Computed values

With r2SCAN, we obtain for TiVC2 in P4/mmm a unit cell volume of 37.92 Å³, a number of atoms in the cell of 4 and a volume per atom of 9.479 Å³.
With PBEsol, we obtain for orthorhombic ordered Ta0.5Nb0.5P in Imm2, no. 44 a unit cell volume (24 atoms) of 372.2 Å³.
Calculations on monoclinic TiPtAg2 in P21/m, no. 11 with PBEsol yield a unit cell volume of 127.3 Å³ and a number of atoms in the cell of 8.
With r²SCAN+rVV10, we obtain for tetragonal PtPb2 in I4/mcm, no. 140 a unit cell volume of 280.6 Å³ and a number of formula units Z of 4.
Calculations on monoclinic Ca3MgGe6 in Pm, no. 6 with r2SCAN yield a unit cell volume of 265.3 Å³ and a number of atoms in the cell of 10.
With r²SCAN+rVV10, we obtain for triclinic Ga2RhC4O4Cl7 in P-1, no. 2 a unit cell volume (36 atoms) of 788.0 Å³.
Calculations on monoclinic Sc2TaC2 in C2/c, no. 15 with PBEsol yield a unit cell volume (20 atoms) of 284.0 Å³.
Calculations on orthorhombic Sc3S4 in Cmmm, no. 65 with PBEsol yield a unit cell volume of 268.7 Å³, a number of formula units Z of 2 and a volume per atom of 19.19 Å³.
With r²SCANh, we obtain for calciotantite (CaTa4O11) a unit cell volume (Z = 2) of 409.3 Å³ and a volume per atom of 12.79 Å³.
With PET-OMat-S (machine-learned potential), we obtain for orthorhombic ordered In0.5Ga0.5As in Pmmn, no. 59 (remark: doubtful: it relaxed to a cell whose proportions differ from the given one's by over 8%) a unit cell volume (8 atoms) of 206.3 Å³.
With PBE, we obtain for rhombohedral Na2LiOs2O6 in R-3, no. 148 a unit cell volume (hexagonal axes, 33 atoms) of 371.1 Å³.
With r2SCAN, we obtain for rhombohedral KMoCl6 in R-3, no. 148 a unit cell volume (hexagonal axes) of 695.7 Å³ and a number of formula units Z of 3.
Calculations on monoclinic CsNa2TaSe3O in Cm, no. 8 with SevenNet-0+D3(BJ) (machine-learned potential) yield a unit cell volume (16 atoms) of 453.6 Å³.
With PET-OMat-S (machine-learned potential), we obtain for rhombohedral Pb4SnTe5 in R-3m, no. 166 a unit cell volume (hexagonal axes) of 1050 Å³ and a number of formula units Z of 3.
With SevenNet-l3i5 (machine-learned potential), we obtain for rhombohedral HgGa4Sb4Te in R3m, no. 160 a unit cell volume (hexagonal axes, 30 atoms) of 930.1 Å³.
With MS2, we obtain for triclinic LiSrAl3N4 in P-1, no. 2 a unit cell volume of 410.4 Å³, a number of atoms in the cell of 36 and a volume per atom of 11.40 Å³.
Calculations on Li5MgHf18N24 in Cmmm with r2SCAN yield a unit cell volume (96 atoms) of 1071 Å³.
Calculations on tetragonal Sc4RhAg3 in P4/mmm, no. 123 with r2SCAN yield a unit cell volume of 152.3 Å³ and a number of formula units Z of 1.
With r2SCAN, we obtain for orthorhombic ReAl6 in Cmcm, no. 63 a unit cell volume (Z = 4) of 448.6 Å³.
Calculations on monoclinic Cs3AcSb2Te6 in C2/m, no. 12 with r²SCAN+rVV10 yield a unit cell volume (24 atoms) of 989.5 Å³ and a volume per atom of 41.23 Å³.
With PET-OMat-S (machine-learned potential), we obtain for tetragonal AuTi2As3 in P-4m2, no. 115 a unit cell volume (Z = 1) of 106.1 Å³.
Calculations on tetragonal ordered Zr0.5Ti0.5Au4 in P4/m, no. 83 with PBEsol yield a unit cell volume (10 atoms) of 170.3 Å³ and a volume per atom of 17.03 Å³.
Calculations on monoclinic PtInSi2 in P21/c, no. 14 with r2SCAN yield a unit cell volume of 601.9 Å³, a number of formula units Z of 8 and a volume per atom of 18.81 Å³.
Calculations on orthorhombic Ta2NiPt3 in Pmmm, no. 47 with r2SCAN yield a unit cell volume (Z = 2) of 181.7 Å³ and a volume per atom of 15.14 Å³.
With BEEF-vdW, we obtain for rhombohedral Ga5N2As3 in R3m, no. 160 a unit cell volume (hexagonal axes) of 571.3 Å³ and a number of formula units Z of 3.
Calculations on Sc6ZnTe2 in P-62m with r2SCAN yield a unit cell volume of 200.7 Å³ and a number of formula units Z of 1.
With r2SCAN, we obtain for Mg2CdO3 in Immm a unit cell volume (12 atoms) of 128.4 Å³.
With r2SCAN, we obtain for orthorhombic DyPt2Si in Pnma, no. 62 a unit cell volume of 277.8 Å³ and a number of formula units Z of 4.
With PET-MAD-S 1.6 (machine-learned potential), we obtain for tetragonal Fr4Na4Te3Se in I4mm, no. 107 a unit cell volume (24 atoms) of 954.9 Å³ and a volume per atom of 39.79 Å³.
With PET-MAD-S 1.6 (machine-learned potential), we obtain for tetragonal CsNaMg2Sb2 in P4mm, no. 99 a unit cell volume (6 atoms) of 203.8 Å³.
With PBE, we obtain for tetragonal GeTiO3 in P4mm, no. 99 a unit cell volume (5 atoms) of 66.33 Å³.
Calculations on tetragonal BaMnCoAs2 in P4/mmm, no. 123 with r2SCAN yield a unit cell volume (20 atoms) of 429.0 Å³ and a volume per atom of 21.45 Å³.